Simulation summary

Crystal & Space group & Theory & Result \\
\hline
W9C4 & R32 & DFT-r2SCAN & W-5d N(EF) per eV per W atom 0.51; C-2p N(EF) per eV per C atom 0.060 \\
FeRh2Ir & I-4m2 & DFT-r2SCAN & Fe-3d N(EF) per eV per Fe atom 0.54; Rh-4d N(EF) per eV per Rh atom 0.66; Ir-5d N(EF) per eV per Ir atom 0.72 \\
tetragonal CoPd₅Te & P4/mmm & DFT-r2SCAN & Co-3d N(EF) per eV per Co atom 0.22; Pd-4d N(EF) per eV per Pd atom 0.26; Te-5s N(EF) per eV per Te atom 0.026; Te-5p N(EF) per eV per Te atom 0.47 \\
hexagonal ScNi₃Cu₂ & P6/mmm & DFT-r2SCAN & Sc-3d N(EF) per eV per Sc atom 0.50; Ni-3d N(EF) per eV per Ni atom 0.87; Cu-3d N(EF) per eV per Cu atom 0.13 \\